At the r2SCAN with spin–orbit coupling level, holes in GeB4O7 [Pmn21] shows a S at carrier concentration 1e+18 cm⁻³ and T = 900 K of 778 uV/K, a S at carrier concentration 1e+19 cm⁻³ and T = 900 K of 579 uV/K, a S at carrier concentration 1e+20 cm⁻³ and T = 900 K of 383 uV/K and a S at carrier concentration 1e+21 cm⁻³ and T = 900 K of 202 uV/K.
At the HSE06 with spin–orbit coupling level, n-type carriers in magnesium tetraphosphide (MgP4) [P2_1/c] shows a S at carrier concentration 1e+18 cm⁻³ and T = 900 K of -612 uV/K, a S at carrier concentration 1e+19 cm⁻³ and T = 900 K of -419 uV/K, a S at carrier concentration 1e+20 cm⁻³ and T = 900 K of -227 uV/K and a S at carrier concentration 1e+21 cm⁻³ and T = 900 K of -66 uV/K.
At the r2SCAN with spin–orbit coupling level, electrons in CsLi2(NH2)3 [Cmcm] shows a S at carrier concentration 1e+18 cm⁻³ and T = 900 K of -544 uV/K, a S at carrier concentration 1e+19 cm⁻³ and T = 900 K of -347 uV/K and a S at carrier concentration 1e+20 cm⁻³ and T = 900 K of -164 uV/K.
According to r2SCAN with spin–orbit coupling, positive charge carriers (holes) in PdRb3H5 [P4/mbm] has a S at carrier concentration 1e+18 cm⁻³ and T = 900 K of 660 uV/K, a S at carrier concentration 1e+19 cm⁻³ and T = 900 K of 462 uV/K, a S at carrier concentration 1e+20 cm⁻³ and T = 900 K of 268 uV/K and a S at carrier concentration 1e+21 cm⁻³ and T = 900 K of 101 uV/K.